Compound	Space group	Theory	Result
orthorhombic ZrCoB₄	Pbam, orthorhombic	DFT (r2SCAN)	unscreened free-carrier plasma energy ħω_p 2.98 eV; minimum Drude plasma frequency over polarization directions 2.34 eV; lowest bulk plasmon energy 22.72 eV; solar absorptance α_s (opaque) 47 %; luminous transmittance of a 10 nm thick film 31 %; width of the photon-energy range with hyperbolic dispersion 0.00 eV
tetragonal LaLiBi₂	P4/nmm, tetragonal	hybrid DFT (HSE06)	lowest optical phonon frequency at Γ (imaginary shown as negative) 44.66 1/cm